Within DFT-r2SCAN, a-Zr–Si–B–P (51 at.% Zr, 15 at.% Si, 20 at.% B and 14 at.% P) (remark: a learned potential made the glass) is found to have a density of 5.564 g/cm³ and a formation energy of -0.700 eV/atom.

Na2FeIrO6 (R-3) was studied in r2SCAN+U, where its density equals 5.92 g/cm³, its energy above competing phases equals 47 meV/atom and its states at Fermi level equals 0.32 per eV per atom.

Within DFT-r2SCAN, Sr2SmNbO6 (P21/c) is found to have a density of 5.88 g/cm³ and an energy above competing phases of -10 meV/atom.

a-Si0.59Mg0.41Ox was studied in r2SCAN+rVV10 (remark: a learned potential made the glass), where its density equals 2.65 g/cm³.

Within DFT-r2SCAN, Hf2Zr2MoWIr2 (P-4m2) is found to have a density of 14.10 g/cm³, a mean distance to the nearest neighbour of 2.843 Å, a mean distance from Mo to its 8 nearest neighbours of 2.842 Å and a mean distance from W to its 8 nearest neighbours of 2.848 Å.

Within r2SCAN+rVV10, a-Hf-O-N (N/(N+O) = 0.49) (remark: a learned potential made the glass) is found to have a density of 10.1 g/cm³.

Sr2Pt4Ge3P (P-4m2) was studied in DFT-r2SCAN, where its density equals 10.3 g/cm³.

Within DFT-r2SCAN, Hf2Pd4Pt9 (I4/m) is found to have a density of 17.90 g/cm³, an energy above competing phases of 72 meV/atom, a cohesive energy of 5.91 eV/atom and a states at Fermi level of 0.59 per eV per atom.

Within r2SCAN+U, Co3Fe8O14(OH)2 (Cm) is found to have a density of 4.82 g/cm³ and an energy above competing phases of 48 meV/atom.

Experiment gives PbO (Pbcm) a density of 9.64 g/cm³ (yellow, 298 K) and a cohesive energy of 3.4134 eV per atom (yellow, 0 K). beta-PbO was studied in r2SCAN+rVV10, where its density equals 9.64 g/cm³, its energy above competing phases equals -193 meV/atom and its cohesive energy equals 4.24 eV/atom.

a-In0.67Mg0.19W0.14Ox was studied in r2SCAN+rVV10 (remark: a learned potential made the glass), where its density equals 6.52 g/cm³.

BiAlTeO6 (P312) was studied in DFT-r2SCAN, where its density equals 6.81 g/cm³ and its cohesive energy equals 4.63 eV/atom.

Within DFT-r2SCAN, Fe–Zr–B amorphous alloy (71 at.% Fe, 7 at.% Zr and 22 at.% B) (remark: a learned potential made the glass) is found to have a density of 7.25 g/cm³.

RbGdZnSe3 (Cmcm) was studied in r2SCAN+rVV10, where its density equals 5.31 g/cm³, its energy above competing phases equals -3 meV/atom and its cohesive energy equals 4.10 eV/atom.

Within a learned potential, amorphous Sb25Si20Te55 is found to have a density of 5.031 g/cm³, a number density of 28.521 atoms/nm³ and a mean coordination of 2.847.

Within DFT-r2SCAN, ordered Ga0.5Al0.5N (P3m1) is found to have a density of 4.75 g/cm³, an energy above competing phases of 8 meV/atom and a cohesive energy of 5.14 eV/atom.

Mg2Zn2S3Te (Pmmm) was studied in DFT-r2SCAN, where its density equals 4.419 g/cm³, its mean distance to the nearest neighbour equals 2.574 Å, its lattice constant a equals 3.678 Å, its lattice constant b equals 5.516 Å, its lattice constant c equals 7.468 Å and its mean distance from the Zn site to its 6 nearest neighbours equals 2.671 Å.

Hf3Pb2 (P4/mbm) was studied in DFT-r2SCAN, where its density equals 13.66 g/cm³, its mean distance to the nearest neighbour equals 2.914 Å, its lattice constant a equals 7.710 Å, its lattice constant c equals 3.885 Å and its mean distance from the Pb site to its 9 nearest neighbours equals 2.999 Å.

amorphous Ge25Sn7Se41S27 was studied in r2SCAN+rVV10 (remark: a learned potential made the glass), where its density equals 3.798 g/cm³, its Young's modulus equals 15.277 GPa, its mean coordination equals 2.640, its mean bond length equals 2.364 Å and its formation energy equals -0.240 eV/atom.

Cu2CdPbS2Se2 (C2) was studied in DFT-r2SCAN, where its density equals 5.860 g/cm³, its mean distance to the nearest neighbour equals 2.397 Å, its lattice constant a equals 12.76 Å, its lattice constant b equals 5.760 Å, its lattice constant c equals 5.779 Å and its β of the conventional cell equals 116.8 °.

SnSi5 (P21/m) was studied in DFT-r2SCAN, where its density equals 3.26 g/cm³, its energy above competing phases equals 48 meV/atom, its cohesive energy equals 4.39 eV/atom and its states at Fermi level equals 0.09 per eV per atom.

Within DFT-r2SCAN, GePS (Pnma) is found to have a density of 3.27 g/cm³, an energy above competing phases of 81 meV/atom and a cohesive energy of 3.55 eV/atom.

ZnCdGeSe4 (I-4) was studied in DFT-r2SCAN, where its density equals 5.057 g/cm³, its mean distance to the nearest neighbour equals 2.424 Å, its lattice constant a equals 5.958 Å, its lattice constant c equals 10.48 Å, its mean distance from Cd to its 4 nearest neighbours equals 2.657 Å and its mean distance from Zn to its 4 nearest neighbours equals 2.460 Å.

Within r2SCAN+rVV10, BiMg3O5 (P63/mmc) is found to have a density of 5.39 g/cm³, an energy above competing phases of 206 meV/atom, a cohesive energy of 4.67 eV/atom and a states at Fermi level of 0.40 per eV per atom.